DFT results

Compound, Symmetry, Functional, Result
monoclinic CePb3Na2Se6, #12, r2SCAN+rVV10, field gradient Vzz (Na) -0.152 ×10²¹ V/m²; field gradient's asymmetry (Na) 0.69; quadrupole coupling size (Na) 0.383 MHz; highest NQR line (Na) 0.206 MHz
monoclinic AuPdCa4, #15, r²SCAN, field gradient Vzz (Pd) -6.94 ×10²¹ V/m²; field gradient's asymmetry (Pd) 0.66; quadrupole coupling size (Pd) 111 MHz; highest NQR line (Pd) 31.0 MHz
rhombohedral LaSrSbTe, #160, r2SCAN+rVV10, field gradient Vzz (Te) -2.08 ×10²¹ V/m²; field gradient's asymmetry (Te) 0.00
monoclinic CdCu2SiTe2S2, #5, r²SCAN, field gradient Vzz (Cu) -1.97 ×10²¹ V/m²; field gradient's asymmetry (Cu) 0.54; quadrupole coupling size (Cu) 10.5 MHz; highest NQR line (Cu) 5.49 MHz; field gradient Vzz (Cd) 5.22 ×10²¹ V/m²; field gradient's asymmetry (Cd) 0.15
tetragonal Bi4InAu3Ba2, #115, r2SCAN+rVV10, field gradient Vzz (Ba) -0.91 ×10²¹ V/m²; field gradient's asymmetry (Ba) 0.52; quadrupole coupling size (Ba) 5.18 MHz; highest NQR line (Ba) 2.70 MHz; field gradient Vzz (In) -10.5 ×10²¹ V/m²; field gradient's asymmetry (In) 0.00
Ag6Se2F, C2/m, r²SCAN, field gradient Vzz (Se) 10.9 ×10²¹ V/m²; field gradient's asymmetry (Se) 0.69; field gradient Vzz (F) -5.67 ×10²¹ V/m²; field gradient's asymmetry (F) 0.26
monoclinic AgCaSbTe3, #11, r2SCAN+rVV10, field gradient Vzz (Sb) -6.37 ×10²¹ V/m²; field gradient's asymmetry (Sb) 0.39; quadrupole coupling size (Sb) 83.6 MHz; highest NQR line (Sb) 24.4 MHz
RbTaMoO6, Imma, r²SCAN, field gradient Vzz (Rb) -0.25 ×10²¹ V/m²; field gradient's asymmetry (Rb) 0.84; quadrupole coupling size (Rb) 0.802 MHz; highest NQR line (Rb) 0.446 MHz; field gradient Vzz (Ta) -13.2 ×10²¹ V/m²; field gradient's asymmetry (Ta) 0.55